First-principles data

Compound, Symmetry, Case, Theory, Result
MgCa5Te6, C2/m, -, r2SCAN+rVV10, vibrational entropy (50 K) 68 J/(mol K); vibrational entropy (100 K) 192 J/(mol K); vibrational entropy (200 K) 368 J/(mol K); vibrational entropy (298 K) 482 J/(mol K); vibrational entropy (600 K) 688 J/(mol K); vibrational entropy (1000 K) 839 J/(mol K)
Pt4Y3, R-3, -, r2SCAN, energy above hull 0.0 meV/atom; cohesive energy 6.31 eV/atom; states at Fermi level 0.35 per eV per atom; unenhanced Sommerfeld coefficient 5.74 mJ/(mol K²); density 12.11 g/cm³; formation energy with spin-orbit coupling -1.244 eV/atom
PtCr3, Pm-3m, -, PBEsol+DMFT, electronic heat capacity coefficient γ 18.548 mJ/(mol K²)
Ga3AgAs2Se2, P-4m2, -, PET-OMAD-S (machine-learned potential), lowest optical phonon at the zone centre (negative if imaginary) 41.53 cm⁻¹; mean linear thermal expansion coefficient at 300 K 7.655 10⁻⁶/K; mean Grüneisen parameter at 300 K 0.833; heat capacity at constant pressure at 300 K 189.84 J/(mol K); entropy at 298.15 K 297.52 J/(mol K)
TiGa2InP4, P-42m, on the lattice of InGa2AlP4, PBEsol+DMFT, electronic heat capacity coefficient γ 15.088 mJ/(mol K²)
Al6Zn2Sr, P4/mmm, -, r2SCAN, energy above hull 63 meV/atom; cohesive energy 3.05 eV/atom; states at Fermi level 0.43 per eV per atom; unenhanced Sommerfeld coefficient 9.09 mJ/(mol K²); density 3.81 g/cm³
Zr4ON3, Cmmm, -, r2SCAN, isochoric heat capacity (50 K) 21.6 J/(mol K); isochoric heat capacity (100 K) 70.4 J/(mol K); isochoric heat capacity (200 K) 132.0 J/(mol K); isochoric heat capacity (298 K) 161.6 J/(mol K); isochoric heat capacity (600 K) 188.8 J/(mol K); isochoric heat capacity (1000 K) 195.2 J/(mol K)
WNb6Ta3, P21/m, -, r2SCAN, energy above hull 20 meV/atom; cohesive energy 7.05 eV/atom; states at Fermi level 1.17 per eV per atom; unenhanced Sommerfeld coefficient 27.6 mJ/(mol K²); density 11.99 g/cm³; formation energy with spin-orbit coupling -0.003 eV/atom
YP, Fm-3m, -, "a learned potential, quasi-harmonic to first order, at constant pressure, without any electrons' part, on a structure that the potential relaxed and DFT didn't", heat capacity at constant pressure at 300 K by a learned potential 46.0 J/(mol K)
Hf2MnTl3Se6, C2/m, -, r2SCAN+rVV10, energy above hull 28 meV/atom; cohesive energy 4.37 eV/atom; states at Fermi level 0.31 per eV per atom; unenhanced Sommerfeld coefficient 8.6 mJ/(mol K²); density 8.08 g/cm³; formation energy with spin-orbit coupling -1.000 eV/atom
PtNiSr2, R3m, -, r2SCAN+rVV10, energy above hull 56 meV/atom; cohesive energy 4.18 eV/atom; states at Fermi level 0.37 per eV per atom; unenhanced Sommerfeld coefficient 3.44 mJ/(mol K²); density 5.87 g/cm³; formation energy with spin-orbit coupling -0.435 eV/atom
Cr3Sr4O9, P1, -, r2SCAN+U, isochoric heat capacity (50 K) 53 J/(mol K); isochoric heat capacity (100 K) 139 J/(mol K); isochoric heat capacity (200 K) 258 J/(mol K); isochoric heat capacity (298 K) 317 J/(mol K); isochoric heat capacity (600 K) 374 J/(mol K); isochoric heat capacity (1000 K) 390 J/(mol K)